Computed values

- α-PbO (P4/nmm): r²SCAN+rVV10 cell volume V 79.47 Å³, number of formula units Z 2, volume per atom 19.87 Å³
- AuSb3O6 (#10): PBEsol unit cell volume 147.9 Å³, number of atoms in the cell 10
- Ga2PAs (#115): PBE conventional cell volume 177.8 Å³, number of atoms in the cell 8, volume per atom 22.23 Å³
- Mn2Fe3Al4 (C2/m): r²SCAN cell volume V 464.0 Å³, number of atoms in the cell 36
- TiZrN2O (#12): r²SCAN+rVV10 unit cell volume 241.8 Å³, number of atoms in the cell 20, volume per atom 12.09 Å³
- CsBrCl4 (#194): r²SCAN volume of the unit cell (12 atoms) 419.5 Å³
- Zn3MoO6 (Pban): r²SCAN unit cell volume (40 atoms) 484.8 Å³
- Ru4PrP12 (#204): PBE unit-cell volume 532.4 Å³, number of atoms in the cell 34
- Co2Ni5Cu2 (C2/m): r²SCAN unit cell volume 193.5 Å³, number of atoms in the cell 18
- FeIrPdMn (I-4m2): PBEsol unit-cell volume (Z = 2) 105.3 Å³
- TaZnScSrO6 (#216): MACE-MPA-0 (machine-learned potential) conventional cell volume 506.8 Å³, number of atoms in the cell 40, volume per atom 12.67 Å³
- Al2Ca (#166): MACE-MPA-0 (machine-learned potential) (remark: doubtful: it relaxed to a cell whose proportions differ from the given one's by over 8%) unit cell volume (hexagonal axes) 210.4 Å³, number of atoms in the cell 9
- Lu2YF3Br6 (#12): rev-vdW-DF2 unit cell volume (Z = 2) 664.0 Å³
- szomolnokite (FeSO4·H2O): HSE06+D3 (remark: D3 may have made this false) unit cell volume (Z = 4) 359.6 Å³
- NbTiC2 (#166): r²SCAN unit cell volume (hexagonal axes) 128.7 Å³, number of formula units Z 3, volume per atom 10.72 Å³
- NiSO3 (#62): PBE+U unit-cell volume (Z = 4) 215.6 Å³
- Ge2SnS2Te (#44): PET-OMat-S (machine-learned potential) cell volume (Z = 2) 301.3 Å³, volume per atom 25.11 Å³
- Rb2ThAu6 (P-62m): r²SCAN+rVV10 cell volume V (Z = 1) 264.2 Å³
- Ga4NAs3 (#25): SOGGA unit cell volume (Z = 1) 153.0 Å³
- YGeH (#63): vdW-DF-cx unit cell volume 181.4 Å³, number of atoms in the cell 12
- InCsSb2As2 (#5): r²SCAN+rVV10 volume of the conventional unit cell 426.5 Å³, number of atoms in the cell 12
- BST 50/50 (#107): PBEsol unit cell volume (20 atoms) 246.5 Å³
- TaVN2 (P3m1): LDA volume of the conventional unit cell (Z = 1) 45.58 Å³, volume per atom 11.39 Å³
- lead disulfide (#140): r²SCAN0 unit cell volume 282.7 Å³, number of formula units Z 4, volume per atom 23.56 Å³
- delafossite silver indium oxide (#166): HSE06 volume of the conventional unit cell (hexagonal axes, 12 atoms) 177.7 Å³
- KMnS2 (P-1): r²SCAN volume of the conventional unit cell (Z = 6) 621.1 Å³
- Nb8MoSe (C2/m): r²SCAN+rVV10 unit-cell volume (Z = 4) 702.0 Å³
- TaBiPb2O6 (#123): PBEsol+U unit cell volume (Z = 1) 150.0 Å³
- Ga2InAs3 (#119): SG4 unit cell volume 292.1 Å³, number of formula units Z 2
- Cu8Si3Ge (I4mm): r²SCAN volume of the conventional unit cell (24 atoms) 309.7 Å³
- AuNbTi (#129): rev-vdW-DF2 cell volume V (6 atoms) 103.2 Å³, volume per atom 17.20 Å³
- MnHgTe2 (#8): PBE unit cell volume 273.6 Å³, number of atoms in the cell 8